{"compound": "BaSrPb2S4", "space_group": "P2/m", "system": "on the lattice of BaSrPb2Se4", "method": "HSE06", "theoretical band gap [eV]": 2.46}